Computed values

tetragonal Li2CN2 (#139), vanadium-on-lithium substitution | r2SCAN with HSE06 band edges | transition level ε(-1/-2) measured from the VBM 4.84 eV
hexagonal BaAl(BO3)F2 (#190), vanadium-on-aluminum substitution | DD-RSH-CAM | transition level ε(+2/+1) measured from the VBM 1.90 eV | transition level ε(+2/+1) measured down from the CBM 9.05 eV | transition level ε(+1/0) measured from the VBM 3.99 eV | transition level ε(+1/0) measured down from the CBM 6.96 eV | transition level ε(0/-1) measured from the VBM 7.20 eV | transition level ε(0/-1) measured down from the CBM 3.75 eV
orthorhombic Ge2ON2 (#36), S_N center | r2SCAN with HSE06 band edges | transition level ε(+1/-1) measured from the VBM 3.63 eV | transition level ε(+1/-1) measured down from the CBM 0.81 eV
monoclinic HgCd2S3 (#9), S_Hg center | r2SCAN+rVV10 with HSE06 band edges (remark: further charges may be stable) | transition level ε(+2/+1) measured from the VBM 0.17 eV | transition level ε(+2/+1) measured down from the CBM 1.35 eV | transition level ε(+1/0) measured from the VBM 0.77 eV | transition level ε(+1/0) measured down from the CBM 0.75 eV
benitoite-type KMgP3O9, Mg_K center | r2SCAN with HSE06 band edges | transition level ε(+1/0) measured from the VBM 5.74 eV | transition level ε(+1/0) measured down from the CBM 1.28 eV | transition level ε(0/-1) measured from the VBM 6.34 eV | transition level ε(0/-1) measured down from the CBM 0.67 eV
monoclinic HfSnSi2O7 (#5), vanadium-on-hafnium substitution | HSE06 (remark: further charges may be stable) | transition level ε(+1/-1) measured from the VBM 0.64 eV | transition level ε(+1/-1) measured down from the CBM 3.53 eV | transition level ε(-1/-2) measured from the VBM 2.29 eV | transition level ε(-1/-2) measured down from the CBM 1.87 eV | transition level ε(-2/-3) measured from the VBM 3.59 eV | transition level ε(-2/-3) measured down from the CBM 0.57 eV
HgGa4As4Se (R3m), Ga on Hg's site | r2SCAN+rVV10 with HSE06 band edges | transition level ε(+1/0) measured from the VBM 0.98 eV | transition level ε(+1/0) measured down from the CBM 0.00 eV
orthorhombic MgZn3O4 (#31), O_i center | r2SCAN with HSE06 band edges | transition level ε(+1/0) measured from the VBM 0.85 eV | transition level ε(+1/0) measured down from the CBM 2.35 eV | transition level ε(0/-2) measured from the VBM 2.91 eV | transition level ε(0/-2) measured down from the CBM 0.29 eV
orthorhombic HgZnSe2 (#33), Se_Zn center | DD-RSH-CAM | transition level ε(+2/+1) measured from the VBM 0.46 eV | transition level ε(+2/+1) measured down from the CBM 1.00 eV | transition level ε(+1/0) measured from the VBM 0.52 eV | transition level ε(+1/0) measured down from the CBM 0.94 eV
amorphous TaO (atomic ratio Ta:O = 28.6:71.4), holes trapped by the film itself, mean across sites | r²SCAN (remark: the same calculation in HSE06 failed its lab check; a learned potential made the glass) | transition level ε(+2/+1) measured from the VBM 0.93 eV | transition level ε(+1/0) measured from the VBM 0.34 eV | transition level ε(+2/0) measured from the VBM 0.63 eV
xenotime-type ScAsO4, N_O center | HSE06 (remark: further charges may be stable) | transition level ε(0/-1) measured from the VBM 2.71 eV | transition level ε(0/-1) measured down from the CBM 3.29 eV
CuGa3As2Se2 (P-4m2), interstitial H | r2SCAN with HSE06 band edges | transition level ε(+1/-1) measured from the VBM 0.83 eV | transition level ε(+1/-1) measured down from the CBM 0.14 eV
Ga2TeSe4 (I4/m), N on Se's site | HSE06 (remark: further charges may be stable) | transition level ε(+1/0) measured from the VBM 0.02 eV | transition level ε(+1/0) measured down from the CBM 2.18 eV | transition level ε(0/-1) measured from the VBM 0.43 eV | transition level ε(0/-1) measured down from the CBM 1.77 eV
orthorhombic Ca5Ga2Sb6 (#55), Se_Sb center, Wyck. 4h, x/a = 0.16, y/b = 0.09, z/c = 0.5 | r2SCAN+rVV10 with HSE06 band edges (remark: further charges may be stable) | transition level ε(+1/-1) measured from the VBM 0.35 eV | transition level ε(+1/-1) measured down from the CBM 0.02 eV
amorphous SnO2, N on O's site, mean over sites | r²SCAN (remark: the same calculation in HSE06 failed its lab check; a learned potential made the glass) | transition level ε(+1/0) measured from the VBM 1.07 eV | transition level ε(0/-1) measured from the VBM 1.12 eV | transition level ε(+1/-1) measured from the VBM 1.10 eV
chalcopyrite GaAlAs2 (I-42d), Al vacancy | r2SCAN with HSE06 band edges (remark: further charges may be stable) | transition level ε(+1/-1) measured from the VBM 0.56 eV | transition level ε(+1/-1) measured down from the CBM 1.51 eV | transition level ε(-1/-2) measured from the VBM 0.76 eV | transition level ε(-1/-2) measured down from the CBM 1.32 eV | transition level ε(-2/-3) measured from the VBM 1.21 eV | transition level ε(-2/-3) measured down from the CBM 0.86 eV